Simulation summary

InSn(BF4)F2 [C2, No. 5] by r2SCAN and r2SCAN+rVV10 → largest electrons' part of the Pockels coefficient 2.08 pm/V
Bi2WO6 [Aea2] by r²SCAN → largest electrons' part of the Pockels coefficient 1.26 pm/V
SnTaNbO6 [Cm, No. 8] by r²SCAN → largest electrons' part of the Pockels coefficient 0.87 pm/V